Computed values

We ran r²SCAN shifted to the HSE06 gap on K3IrO4 (I4/mmm) and found that its ordinary refractive index at 589 nm is 2.29 and its refractive index n in the crystallographic c direction at λ = 589 nm is 1.62. When lanthanum incorporated on the zirconium sublattice next to strontium incorporated on the hafnium sublattice in ordered Hf₀.₅Zr₀.₅O₂ (Pc, monoclinic) (ordered alloy structure) is calculated with DFT-HSE06 (remark: the host may rearrange around La_Zr–Sr_Hf(+1)), the (0/+) donor level above the valence band is 0.61 eV and the (0/+) donor level below the conduction band is 4.97 eV. We ran DFT-r2SCAN on Au₂Pd₃Mg (Cmmm, orthorhombic) (remark: metallic, and in good metals electrons carry most of the heat) and found that its B/G is 3.23, its P-wave velocity V_P is 4.04 km s⁻¹, its speed of sound (transverse waves) is 1.89 km s⁻¹, its average acoustic velocity is 2.13 km s⁻¹, its θ_Debye is 252 K and its theoretical minimum κ_L is 0.69 W/m·K. We ran r²SCAN with HSE06 band edges on Ru on CdTe(110) (remark: this method failed a lab check: a barrier's change between two contacts on one III–V crystal; this method failed a lab check: a barrier's change between two nitrides or other such compounds on Si or Ge) and found that its n-type Schottky barrier is -0.03 eV and its p-type Schottky barrier is 1.27 eV. When Mn₃OF₅ (P1̄, triclinic) is calculated with r²SCAN+U, the Mn 3d partial density of states at the Fermi level per eV per Mn atom is 0.24, the O 2p partial density of states at the Fermi level per eV per O atom is 0.39 and the F 2p partial density of states at the Fermi level per eV per F atom is 0.042. We ran DFT-r2SCAN on Pb₂RbIO₆ (P2₁/c, monoclinic) and found that its V_zz(I) is 7.55 ×10²¹ V/m², its electric field gradient asymmetry η at the iodine nucleus is 0.47, its magnitude of C_Q(I) is 126 MHz and its maximum iodine nuclear quadrupole resonance (NQR) frequency is 36.2 MHz. We ran DFT-r2SCAN on In₃Co₂La₉ (P3̄m1, trigonal) and found that its total magnetic moment per atom is 0.00 μB per atom. When a neutral vacancy on the oxygen sublattice in SrGa₂O₇B₂ (R3̄c, rhombohedral) is calculated with r²SCAN+rVV10, the total magnetic moment difference (cell with one vacancy minus perfect cell) is 0.00 μB. When ordered HfAs₀.₂₅P₀.₇₅ (R3̄m, rhombohedral) is calculated with DFT-r2SCAN (remark: metallic, and in good metals electrons carry most of the heat), the B/G is 1.78, the P-wave velocity V_P is 5.04 km s⁻¹, the speed of sound (transverse waves) is 2.86 km s⁻¹, the average acoustic velocity is 3.18 km s⁻¹, the θ_Debye is 359 K and the theoretical minimum κ_L is 0.86 W/m·K. We ran the study of a defect in HSE06 (with r²SCAN+rVV10's lattice and size correction) on interstitial oxygen in ZrMo₂O₈ (zirconium(IV) molybdate) (C2/m, monoclinic) and found that its HSE06 donor ionization energy is 2.80 eV, its defect acceptor ionization energy E_A − E_V calculated with HSE06 is 2.80 eV and its HSE06 trap depth of the deepest defect level, relative to the nearest band edge is 1.63 eV. We ran DFT-r2SCAN on Cd₂Ag₄Ac (I4/mmm, tetragonal) and found that its theoretical energy band gap is 0.00 eV. When GaPtV₆ (Pm3̄, cubic) is calculated with DFT-r2SCAN, the magnitude of C_Q(Ga) is 0.896 MHz and the maximum gallium nuclear quadrupole resonance (NQR) frequency is 0.448 MHz. We ran DFT-r2SCAN on Ru₃TaGe₂ (P4/mmm, tetragonal) ([001] axis strained uniaxially by +0.8%) and found that its DOS near E_F (about ±0.2 eV) is 0.576 states/eV per atom and its uniaxial stress σ (positive in tension) is 1.707 GPa. When Hf₃SrN₄ (R3̄m, rhombohedral) is calculated with DFT-r2SCAN, the G is 150 GPa and the Young's modulus is 365 GPa. When SmNiO3 (Pnma) is calculated with PBEsol+DMFT at 600 K (remark: 4f levels left out), the relative DMFT spectral weight of the magnetic ions at the poorer gap edge (taken as 0 for no gap or a gap set by a wide band) is 0.00 %. We ran DFT-r2SCAN on CuInS2 (Pna21) and found that its elastic constant C11 is 111 GPa, its elastic constant C12 is 58.7 GPa, its elastic constant C13 is 45.5 GPa, its elastic constant C22 is 108 GPa, its elastic constant C23 is 47.3 GPa and its elastic constant C33 is 135 GPa. We ran DFT-r2SCAN on CuPdSrAs₂ (P4/nmm, tetragonal) and found that its imaginary part of the dielectric constant due to interband transitions at 0.5 eV is 72, its imaginary part of the dielectric constant due to interband transitions at 0.75 eV is 41, its imaginary part of the dielectric constant due to interband transitions at 1 eV is 27, its imaginary part of the dielectric constant due to interband transitions at 1.25 eV is 22, its imaginary part of the dielectric constant due to interband transitions at 1.5 eV is 11 and its imaginary part of the dielectric constant due to interband transitions at 2 eV is 4.9. We ran rev-vdW-DF2 on Nb₃Se₂Te₄ (P3m1, trigonal) and found that its theoretical energy band gap is 0.00 eV. When the Bi₅Sb₇(010) surface (Cm, monoclinic) (19.9 Å thick) is calculated with DFT-r2SCAN, the E_vac − E_VBM is 4.55 eV. When Ba2In6BiSb (Amm2) is calculated with PET-OMat-S (machine-learned potential) (remark: doubtful: it relaxed to a cell whose proportions differ from the given one's by over 8%), the G_VRH is 3.61 GPa, the VRH Young's modulus is 10.42 GPa, the maximum zone-centre vibrational frequency of the computational cell is 129.5 cm-1, the enthalpy of mixing ΔH_mix from the I4mm end members BaIn₃Bi and BaIn₃Sb is -0.203 meV per atom, the Poisson's ratio (Voigt–Reuss–Hill average) is 0.442 and the isotropic aggregate V_P is 2.341 km s⁻¹. We ran derived from HSE06 and from a hydrogen-like model (on r²SCAN+rVV10's band mass) on zinc incorporated on the gallium sublattice in 4H-gallium monoselenide and found that its depth of the dopant acceptor level from the nearest band edge is 0.06 eV. When MoNb₁₄Ta (P4/mmm, tetragonal) is calculated with DFT-r2SCAN, the R at λ = 450 nm is 58 %, the R at λ = 550 nm is 55 %, the R at λ = 633 nm is 56 % and the R at λ = 650 nm is 56 %. When TiInCs₂I₆ (C2/m, monoclinic) is calculated with r²SCAN+U+rVV10, the distance to the convex hull is 38 meV per atom, the density is 4.52 g/cc and the formation enthalpy with spin-orbit coupling is -1.177 eV per atom. When chalcopyrite copper gallium ditelluride (I4̄2d, tetragonal) is calculated with AMSET without the carriers' screening of phonons (r²SCAN's bands fitted to HSE06's, with spin-orbit coupling), the polar optical phonon (POP) fraction of intrinsic hole scattering at 600 K is 89 %, the ratio of the maximum p-type power factor along the best axis to the worst-axis power factor at the same carrier concentration (AMSET, 600 K) is 1.1, the maximum p-type power factor along the best axis at 600 K from AMSET is 30.0 μW/(cm K²), the σ (p = 10¹⁹ cm⁻³, 600 K, AMSET) is 120 S/cm and the hole mobility at p = 10¹⁹ cm⁻³ and 600 K (AMSET) is 75 cm²/Vs.